Computed values

Compound  Space group  Method  Distance between the two spins' valence tops [eV]  Distance between the two spins' conduction bottoms [eV]  Quasiparticle weight at valence top  Quasiparticle weight at conduction bottom
CuPtF6  P-1  GW (G0W0@r²SCAN)  0.67  1.28  0.62  0.62